We ran DFT (r2SCAN) on CsZr₁₂Bi₈N₈ in R-3m and found that its bulk elastic modulus is 43 GPa.
When SmRh₂Ge₂ in I4/mmm is calculated with DFT (r2SCAN), the bulk elastic modulus is 141 GPa.
When Bi₂MgRuO₆ in P2₁/c is calculated with DFT (r2SCAN), the bulk elastic modulus is 112 GPa.
We ran DFT (r2SCAN) on Ni₂HfSb in P6₃/mmc and found that its bulk elastic modulus is 165 GPa.
When Ca₄YPt₅ in P4/mmm is calculated with DFT (r2SCAN), the bulk elastic modulus is 82 GPa.
When LuScTi₄Co₆ in I4/mmm is calculated with DFT-PBEsol, the bulk elastic modulus is 153 GPa.
When Zr3Ni4Bi2Sb2 in I-42m is calculated with DFT (r2SCAN), the bulk elastic modulus is 110 GPa.
When CsGaS₃ in P2₁/c is calculated with r²SCAN+rVV10, the bulk elastic modulus is 16 GPa.
When LaRuIn2 in Cmcm is calculated with DFT (r2SCAN), the bulk elastic modulus is 76 GPa.
We ran r²SCAN+rVV10 on SrTeSe₃ in P2₁2₁2₁ and found that its bulk elastic modulus is 33 GPa.
When Sr₃Fe₂(SeO₃)₆ in R-3c is calculated with r²SCAN+U, the bulk elastic modulus is 53 GPa.
We ran DFT (r2SCAN) on MgGa₂ in Pbam and found that its bulk elastic modulus is 61 GPa.
When Hf₄SSe₇ in P3m1 is calculated with rVV10, the bulk elastic modulus is 36 GPa.
When WTiN in C2/m is calculated with SevenNet-0 (machine-learned potential) (remark: doubtful: the cell is unstable against strain in DFT), the bulk elastic modulus is 285 GPa.
When Ta in Im-3m is calculated with DFT (r2SCAN), the bulk elastic modulus is 204 GPa. Experiment gives it a bulk modulus of 200 GPa (300 K).
When Co4AlGe3 in R3 is calculated with DFT-PBEsol, the bulk elastic modulus is 189 GPa.
When Sc3Cu4Zn2 in C2/m is calculated with DFT (r2SCAN), the bulk elastic modulus is 95 GPa.
We ran DFT (r2SCAN) on NiCu₇ in Fm-3m and found that its bulk elastic modulus is 172 GPa.
We ran DFT (r2SCAN) on CaFeOSe in Cmc2₁ and found that its bulk elastic modulus is 65 GPa.
We ran r²SCAN+U+rVV10 on CuTeCl₅ in C2 and found that its bulk elastic modulus is 18 GPa.
When Cd₃Se₂S in Cmc2₁ is calculated with DFT (r2SCAN), the bulk elastic modulus is 54 GPa.
When NaGdTi₂O₆ in Pmn2₁ is calculated with r²SCAN+U, the bulk elastic modulus is 174 GPa.
We ran r²SCAN+rVV10 on C₈H₁₀KNO₆S in P-1 and found that its bulk elastic modulus is 19 GPa.
We ran r²SCAN+D3 on alpha-Ti in P63/mmc and found that its bulk elastic modulus is 122 GPa. As measured, it has a bulk modulus of 108.4 GPa (α (hcp), 293 K).